First-principles data

PBEsol gives Sr2CuBi (Fm-3m) a conventional cell volume (Z = 4) of 480.4 Å³. r2SCAN predicts that GeC5 (P3m1) has a cell volume V of 46.13 Å³ and a number of formula units Z of 1. PBEsol predicts that tetragonal silver tetraiodocadmate (I-42m) has a unit-cell volume (14 atoms) of 508.2 Å³. PET-MAD-S 1.6 (machine-learned potential) predicts that Li2TaNbO6 (R3) has a cell volume (hexagonal axes) of 314.9 Å³ and a number of formula units Z of 3. r2SCAN+rVV10 predicts that RbNaSn2O3 (R32) has a unit cell volume (hexagonal axes) of 422.5 Å³ and a number of formula units Z of 3. r2SCAN+U predicts that Ca2V5O14 (P1) has a cell volume V (Z = 1) of 308.3 Å³. CHGNet 0.3.0 (machine-learned potential) predicts that Be3Ti (R-3m) has a volume of the conventional unit cell (hexagonal axes) of 368.4 Å³ and a number of formula units Z of 9. r2SCAN gives ScTa3N6 (Ia-3) a conventional cell volume of 937.6 Å³ and a number of atoms in the cell of 80.